DFT results

Formula  Space group  Method  Remark  Result
dimorphite (As4S3)  Pnma  CHGNet 0.3.0+D3(BJ) (machine-learned potential)  doubtful: it relaxed to a cell whose proportions differ from the given one's by over 8%  unit cell volume (Z = 4) 593.7 Å³
Rb6Hg3F14  P3, no. 143  r2SCAN  -  conventional cell volume 510.4 Å³; number of formula units Z 1
Th3P4-type Th3As4  -  r2SCAN+rVV10  -  unit cell volume (Z = 4) 699.7 Å³
Mg2Pd  P6222  MACE-MPA-0 (machine-learned potential)  -  volume of the conventional unit cell (18 atoms) 347.3 Å³
KCaP3O9  Pnma, no. 62  r2SCAN  -  conventional cell volume (Z = 4) 909.4 Å³
Cs2AuSn2  I-4, no. 82  r2SCAN  -  volume of the unit cell (Z = 4) 1014 Å³
Sb3O4Br  P4/mmm, no. 123  PBEsol  -  volume of the conventional unit cell 129.6 Å³; number of atoms in the cell 8
ScSn2TaO6  Fm-3m, no. 225  BEEF-vdW  -  cell volume 550.1 Å³; number of atoms in the cell 40